DFT results

r2SCAN+rVV10 gives VTl2RbO4 [Imm2, No. 44] a unit-cell volume of 320.8 Å³ and a number of formula units Z of 2. r²SCAN gives AgRuNi2C [P4/mmm] a unit cell volume of 58.91 Å³ and a number of atoms in the cell of 5. r²SCAN predicts that MoZr4Ge3 [I4/mcm, No. 140] has a cell volume of 591.2 Å³ and a number of formula units Z of 4. r2SCAN+rVV10 predicts that HgNaI3 [C2/c, No. 15] has a cell volume of 1555 Å³, a number of formula units Z of 8 and a volume per atom of 38.87 Å³. PBEsol gives Fe3Al [Immm] a cell volume V of 90.73 Å³, a number of formula units Z of 2 and a volume per atom of 11.34 Å³. HSE06 gives Ag2Ba2SeTeBr2 [P4mm, No. 99] a unit cell volume (Z = 1) of 239.7 Å³ and a volume per atom of 29.96 Å³. HSE06 gives CaZnAsN [P4/nmm] a unit cell volume of 139.5 Å³ and a number of formula units Z of 2. PBEsol predicts that TiSi [Cmmm, No. 65] has a cell volume V of 56.50 Å³ and a number of atoms in the cell of 4. MACE-MPA-0+D3(BJ) (machine-learned potential) predicts that Na4Zn2SnGeO8 [P-1] has a unit cell volume of 177.3 Å³ and a number of atoms in the cell of 16. PBEsol predicts that Ag3Cu2Sc3 [P-62m, No. 189] has a unit cell volume of 139.8 Å³ and a number of formula units Z of 1. rev-vdW-DF2 predicts that PdPtTe2S2 [Pm, No. 6] has a volume of the conventional unit cell of 124.2 Å³ and a number of formula units Z of 1. MACE-MPA-0 (machine-learned potential) predicts that Ba3Hf2TiO9 [P4/mmm] has a unit cell volume (15 atoms) of 214.7 Å³ and a volume per atom of 14.31 Å³. PBEsol predicts that Ga5PAs3Sb [Imm2, No. 44] has a unit cell volume of 464.3 Å³ and a number of formula units Z of 2. PET-MAD-S 1.6+D3(BJ) (machine-learned potential) predicts that ordered CdTe0.75Se0.25 [P63mc, No. 186] has a cell volume V (16 atoms) of 527.3 Å³. MS-B86bl predicts that ordered ScGa0.5Al0.5 [Fm-3m, No. 225] has a volume of the conventional unit cell (16 atoms) of 309.4 Å³. PET-MAD-S 1.6 (machine-learned potential) predicts that TaMg2N3 [C2/m, No. 12] has a unit cell volume (24 atoms) of 249.6 Å³. r²SCAN predicts that TaSr2P2 [Pmmn, No. 59] has a unit cell volume (10 atoms) of 251.1 Å³. r²SCAN gives Al5Ag [C2/m, No. 12] a cell volume V (12 atoms) of 194.0 Å³. LDA predicts that Al2GaIn2As5 [Imm2, No. 44] has a unit-cell volume (20 atoms) of 488.4 Å³. r²SCAN gives Sn3RuY [I4mm, No. 107] a conventional cell volume (10 atoms) of 242.8 Å³. HISS predicts that Ru2AlCu [R-3m] has a volume of the unit cell (hexagonal axes, Z = 3) of 158.1 Å³ and a volume per atom of 13.18 Å³. PET-OMat-S (machine-learned potential) predicts that Ni4Ir3 [I4/mmm, No. 139] has a cell volume of 174.9 Å³, a number of atoms in the cell of 14 and a volume per atom of 12.49 Å³. LDA gives SnGaK [P63/mmc, No. 194] a volume of the conventional unit cell (Z = 2) of 182.8 Å³. PBEsol gives Sb2Ga2AlN5 [R3m] a unit cell volume (hexagonal axes) of 415.7 Å³ and a number of formula units Z of 3.